First-principles data

With r2SCAN with HSE06 band edges, we obtain for a N<sub>O</sub> center in Cd<sub>7</sub>MgO<sub>8</sub> (P3m1) (growth environment in which the defect forms most readily, lattice site 1b (1/3, 2/3, 0.89)) a formation energy with Fermi level at valence band top (charge 0) of 3.19 eV and a formation energy with Fermi level at valence band top (charge -1) of 4.71 eV.
With r2SCAN with HSE06 band edges, we obtain for a Si<sub>V</sub> center in VK<sub>3</sub>O<sub>3</sub>S (P2<sub>1</sub>/m) (under the most favorable growth conditions for the defect) a formation energy with Fermi level at valence band top (charge +1) of 2.71 eV and a formation energy with Fermi level at valence band top (charge -1) of 2.94 eV.
With r2SCAN with HSE06 band edges, we obtain for a Sc<sub>Zn</sub> center in spinel Sc<sub>2</sub>ZnO<sub>4</sub> (under the most favorable growth conditions for the defect) (remark: further charges may be stable) a formation energy with Fermi level at valence band top (charge +1) of -2.94 eV and a formation energy with Fermi level at valence band top (charge 0) of 1.91 eV.
With r2SCAN+rVV10 with HSE06 band edges, we obtain for F on Te's site in Cu2GaAlTe4 (I-4) (in the growth that favours it most) a formation energy with Fermi level at valence band top (charge +1) of 2.13 eV, a formation energy with Fermi level at valence band top (charge 0) of 2.75 eV and a formation energy with Fermi level at valence band top (charge -1) of 3.41 eV.
With r2SCAN+rVV10 with HSE06 band edges, we obtain for interstitial H in AgIn5Se8 (P-42m) (in the growth that favours it most) a formation energy with Fermi level at valence band top (charge +1) of 0.25 eV, a formation energy with Fermi level at valence band top (charge 0) of 1.41 eV and a formation energy with Fermi level at valence band top (charge -1) of 2.81 eV.
With r2SCAN+rVV10 with HSE06 band edges, we obtain for a V<sub>Sb</sub> center in wurtzite aluminum antimonide (P6<sub>3</sub>mc) (under the most favorable growth conditions for the defect) (remark: further charges may be stable) a formation energy with Fermi level at valence band top (charge -3) of 6.01 eV.
Calculations on a V<sub>S</sub> center in Ir<sub>2</sub>GaBiS<sub>6</sub> (P2<sub>1</sub>/m) (Wyckoff 2e, fractional coordinates (0.05, 0.25, 0.8), defect formation energy minimized over allowed chemical potentials) with r2SCAN with HSE06 band edges (remark: further charges may be stable) yield a formation energy with Fermi level at valence band top (charge +1) of 1.23 eV, a formation energy with Fermi level at valence band top (charge 0) of 1.11 eV and a formation energy with Fermi level at valence band top (charge -2) of 2.91 eV.
Calculations on As vacancy in Ga5As3Se3 (Pmm2) (site 2g at 0 0.17 0.76, in the growth that favours it most) with r2SCAN+rVV10 with HSE06 band edges (remark: further charges may be stable) yield a formation energy with Fermi level at valence band top (charge +1) of 2.62 eV, a formation energy with Fermi level at valence band top (charge 0) of 3.14 eV, a formation energy with Fermi level at valence band top (charge -1) of 3.58 eV, a formation energy with Fermi level at valence band top (charge -2) of 4.82 eV and a formation energy with Fermi level at valence band top (charge -3) of 6.20 eV.